DFT results

compound & symmetry & case & method & remark & top zone-centre optical mode [1/cm] \\
\hline
ZrTi3N2 & Imma & - & PBEsol & without LO-TO splitting & 637 \\
GeSi6C & P3m1 & - & HSE06 & without LO-TO splitting & 663 \\
MgHg4Se5 & R3m & - & PET-MAD-S 1.6 (machine-learned potential) & without LO-TO splitting & 293 \\
In5GaP4Sb2 & Pmm2 & - & PET-MAD-S 1.6 (machine-learned potential) & without LO-TO splitting & 327 \\
RhIn2 & Cmc21 & uniaxial [001] strain of +3%, laterally clamped & PBEsol & without LO-TO splitting & 213 \\
In2Ga5N6Sb & R3m & - & PET-OMat-S (machine-learned potential) & without LO-TO splitting & 680 \\
ScZrN2 & P4/mmm & -1.5% uniaxial strain along [110], other dimensions held & PBEsol & without LO-TO splitting & 553 \\
LaSn2TaO6 & R-3 & - & SevenNet-0 (machine-learned potential) & without LO-TO splitting & 675 \\
WMoPtAl9 & P312 & - & MACE-MPA-0 (machine-learned potential) & without LO-TO splitting & 327 \\
Hf3Ru2Co & P4/mmm & - & PBEsol & without LO-TO splitting & 207 \\
GaAl2N3 & Immm & at 4 GPa & r2SCAN & without LO-TO splitting & 687 \\
B2NSb & - & sheet, +1.5% biaxial strain in its plane & PBEsol & without LO-TO splitting & 1096 \\
ordered In0.25Ga0.25Al0.5N & P-42m & under biaxial strain of +1.6% in the (110) plane & r2SCAN & without LO-TO splitting & 675 \\
Rh3Zn2Sb & P-3m1 & uniaxial [11-20] strain of +3%, laterally clamped & r2SCAN & without LO-TO splitting & 196 \\
SrRuTeO6 & P312 & - & HSE06 & without LO-TO splitting & 694 \\
Cr3Si & Fm-3m & under uniaxial strain of +1.6% in the [001] direction & LDA & doubtful; without LO-TO splitting & 405 \\
Ba2YInSe5 & Cmc21 & - & r²SCAN+rVV10 & without LO-TO splitting & 250 \\
FrK3Cl4 & Cmmm & - & PET-MAD-S 1.6 (machine-learned potential) & without LO-TO splitting & 157 \\
Pd4PtAg4 & I4/mmm & under uniaxial strain of +1% in the [001] direction & r2SCAN & without LO-TO splitting & 176 \\
ZnBe3Te4 & P-43m & - & r2SCAN & without LO-TO splitting & 492 \\
Ti2VSi6 & C222 & - & PBEsol & without LO-TO splitting & 420 \\
ordered Mg0.125Hg0.875S0.625Se0.375 & P3m1 & - & SevenNet-0 (machine-learned potential) & without LO-TO splitting & 308 \\
SrAlAuS3 & Cmcm & - & HSE06 & without LO-TO splitting & 407 \\
MnZrF6 & R-3 & - & PET-OMat-S (machine-learned potential) & without LO-TO splitting & 618 \\